## K4BiNp3O12 [C2/m]
r²SCAN results
volume: 15.9 Å³ per atom

## BaLaPt8B2 [P6/mmm]
r²SCAN results
states at the Fermi level per eV per atom of its element (Ba 5d): 0.13
states at the Fermi level per eV per atom of its element (La 5d): 0.12
states at the Fermi level per eV per atom of its element (La 4f): 0.028
states at the Fermi level per eV per atom of its element (Pt 5d): 0.20
states at the Fermi level per eV per atom of its element (B 2p): 0.15

## Sc2HfIr3Ge3 [Amm2]
r²SCAN results
field gradient Vzz (Sc): -0.93 ×10²¹ V/m²
field gradient's asymmetry (Sc): 0.36
quadrupole coupling size (Sc): 4.93 MHz
highest NQR line (Sc): 1.04 MHz

## Lu2Pd2Si [Immm]
PET-OMAD-S (machine-learned potential) results
remark: without LO-TO splitting
top optical phonon: 325 cm⁻¹

## Cr(110) on Ga2O3(010) (β-gallia structure)
r2SCAN+rVV10 results
remark: the interface didn't stay intact; this method failed a lab check: a work of adhesion's change between two substrates
work of separation: 3.18 J/m²
work of adhesion (at most twice the metal's surface energy): 3.18 J/m²
contact angle: 89 degrees

## Sr2MgPd3As4 [P-4m2]
r²SCAN results
energy of formation: -0.88 eV per atom

## C12H17N3O7 [P-1]
r2SCAN+rVV10 results
hole mass (at 3° from c): 18 m_e

## InGa2TeSe2 [P3m1], (0001) in-plane biaxial strain of +3.6%, no out-of-plane cell relaxation
r2SCAN+D3(BJ) results
energy relative to the unstrained cell: 21.90 meV/atom
mean in-plane stress, positive in tension: 3.200 GPa